BaCdOS (P63mc) / PBEsol / volume of the conventional unit cell: 184.6 Å³ / number of formula units Z: 2
hexagonal lutetium(III) oxide / MACE-MPA-0 (machine-learned potential) / unit cell volume (Z = 1): 63.48 Å³
gallia (Ga<sub>2</sub>O<sub>3</sub>) (Pbcn, No. 60) / r²SCAN / volume of the conventional unit cell: 187.6 Å³ / number of atoms in the cell: 20
Ca<sub>3</sub>In<sub>2</sub>P<sub>4</sub> (Pnnm, No. 58) / r²SCAN / volume of the conventional unit cell (18 atoms): 431.6 Å³ / volume per atom: 23.98 Å³
PtS (P63mc) / LDA / unit-cell volume: 71.01 Å³ / number of formula units Z: 2
BiMgPd (F-43m, No. 216) / r²SCAN / volume of the unit cell: 269.8 Å³ / number of atoms in the cell: 12
AsO<sub>4</sub>PbRb (Pnma, No. 62) / r²SCAN / conventional cell volume (Z = 4): 491.7 Å³
zirconium titanate (ZrTiO<sub>4</sub>) (P-42<sub>1</sub>m, No. 113) / LDA+U / unit cell volume: 136.6 Å³ / number of atoms in the cell: 12 / volume per atom: 11.39 Å³
magnesium sulphide (MgS) (F-43m, No. 216) / PET-MAD-S 1.6 (machine-learned potential) / unit cell volume (Z = 4): 181.6 Å³
Zr2SnSe6 (P-31m) / r²SCAN+rVV10 / volume of the unit cell: 235.9 Å³ / number of atoms in the cell: 9 / volume per atom: 26.21 Å³
Mn<sub>6</sub>Zn<sub>7</sub> (R-3m, No. 166) / PBEsol (remark: not the ground state; doubtful: the run may have ended in a false, metastable or unconverged electronic or spin state) / volume of the conventional unit cell (hexagonal axes): 497.0 Å³ / number of formula units Z: 3
Au<sub>2</sub>BiLaS<sub>4</sub> (P2/m, No. 10) / MACE-MPA-0 (machine-learned potential) (remark: doubtful: it relaxed to a cell whose proportions differ from the given one's by over 8%) / unit cell volume (Z = 1): 185.2 Å³
AlHf<sub>5</sub>Zn<sub>4</sub> (P4/mmm, No. 123) / OFR2 / volume of the conventional unit cell (10 atoms): 174.6 Å³ / volume per atom: 17.46 Å³
N<sub>2</sub>TiZr (P3m1, No. 156) / PBE / volume of the conventional unit cell (12 atoms): 130.6 Å³ / volume per atom: 10.88 Å³
Mo<sub>2</sub>NiPt (Pmmm, No. 47) / PBEsol / unit cell volume: 55.59 Å³ / number of atoms in the cell: 4
BeMg<sub>15</sub>O<sub>16</sub> (F-43m, No. 216) / r²SCAN0 / cell volume (Z = 4): 1166 Å³
Li<sub>2</sub>O<sub>6</sub>SbTa (R-3, No. 148) / PBE / unit-cell volume (hexagonal axes): 324.0 Å³ / number of formula units Z: 3
BaCuMg (P4/nmm, No. 129) / r²SCAN / unit cell volume (Z = 2): 182.1 Å³
Si<sub>4</sub>Ti<sub>3</sub>Zr (P2<sub>1</sub>/m, No. 11) / SevenNet-l3i5 (machine-learned potential) / cell volume: 251.6 Å³ / number of formula units Z: 2
AlAuHf (P-6m2, No. 187) / PBEsol / unit cell volume: 52.86 Å³ / number of atoms in the cell: 3
Ga<sub>4</sub>HfPtZn (P4/mmm, No. 123) / r²SCAN / volume of the unit cell: 117.9 Å³ / number of formula units Z: 1
As<sub>2</sub>Se<sub>3</sub>Y<sub>4</sub> (Cmcm, No. 63) / r²SCAN+rVV10 / conventional cell volume (36 atoms): 921.6 Å³
Ru2CoAl3 (P4/mmm) / LDA / cell volume V (Z = 1): 74.10 Å³
sodium peroxide (NaO) (P6<sub>3</sub>/mmc, No. 194) / PBEsol / conventional cell volume (8 atoms): 99.21 Å³